Simulation summary

| formula | space group | theory | remark | total moment μ_tot [μB per formula unit] |
|---|---|---|---|---|
| IrBa | R-3m, no. 166 | vdW-DF | doubtful | 0.00 |